Computed values

HSE06 hybrid DFT gives Ag substituting for In (8-fold site) in In10Sn4Bi in I4/m (1 in 20) an energy of substitution of -0.04 eV. SevenNet-l3i5 (machine-learned potential) gives P$_{\mathrm{Ge}}$ in GeSi$_4$ in I4$_1$/amd (1 in 10) an energy of substitution of 0.20 eV. HSE06 hybrid DFT gives Co$_{\mathrm{Fe}}$ in iron iridium oxide FeIrO$_4$ in I4$_1$md (1 in 4) (remark: doubtful: the cell isn't fully relaxed) an energy of substitution of 0.23 eV. r2SCAN meta-GGA predicts that Cd$_{\mathrm{Ca}}$ in calcium thallium oxide CaTl$_2$O$_4$ in Cmcm (1 in 6) has an energy of substitution of 4.34 eV. HSE06 hybrid DFT gives W$_{\mathrm{Ti}}$ (site 1 of 3) in HfTi$_3$C$_2$As$_2$ in P3m1 (1 in 12) an energy of substitution of 1.27 eV. HSE06 hybrid DFT predicts that I$_{\mathrm{Te}}$ in palladium bismuth telluride Pd$_2$BiTe$_3$ in P-3m1 (1 in 18) has an energy of substitution of 0.40 eV. HSE06 hybrid DFT predicts that Au$_{\mathrm{Rh}}$ (site 1 of 3) in strontium rhodium copper antimonide Sr$_2$Rh$_4$CuSb$_3$ in C222 (1 in 12) (remark: doubtful: it includes the strain energy of another functional's geometry) has an energy of substitution of 1.32 eV. r2SCAN meta-GGA predicts that Ag$_{\mathrm{Si}}$ in linzhiite (FeSi$_2$) (1 in 16) has an energy of substitution of 1.65 eV. DFT (PBEsol) predicts that Cd substituting for In (site 3 of 3) in NiIn6 in P4/mmm (1 in 24) (remark: doubtful: the cells may differ in a second way, such as a distortion that only some of them made, so their differences needn't come from the stated change) has an energy of substitution of 0.06 eV. r2SCAN+D3(BJ)-ATM gives Sb substituting for Hg (site 5 of 7) in Hg7Se2Te5 in P1 (1 in 14) an energy of substitution of 1.39 eV. r2SCAN+SOC predicts that Hg$_{\mathrm{Tl}}$ in rubidium thallium indium iodide RbTlIn$_2$I$_4$ in P2/m (1 in 4) (remark: doubtful: it includes the strain energy of another functional's geometry) has an energy of substitution of 1.47 eV. vdW-DF predicts that Mn$_{\mathrm{Rh}}$ in CsCl-type RhIn in Pm-3m (1 in 16) (remark: doubtful: it includes the strain energy of another functional's geometry) has an energy of substitution of 1.84 eV. DFT-LDA predicts that Ge$_{\mathrm{Al}}$ in cobalt aluminum sulfide CoAl$_2$S$_4$ in I4$_1$/amd (1 in 8) (remark: not the ground state; doubtful: it includes the strain energy of another functional's geometry) has an energy of substitution of 1.85 eV. DFT (PBEsol) predicts that Se$_{\mathrm{C}}$ in CV$_2$ in P-3m1 (1 in 9) has an energy of substitution of 3.38 eV. N12 predicts that Sr$_{\mathrm{K}}$ in KHgC$_2$N$_2$I in Cmcm (1 in 6) (remark: doubtful: it includes the strain energy of another functional's geometry) has an energy of substitution of -0.24 eV. HSE06 hybrid DFT predicts that Zn$_{\mathrm{Al}}$ (site 9 of 9) in PtAgCuAl$_9$ intermetallic in P4mm (1 in 36) has an energy of substitution of 0.04 eV.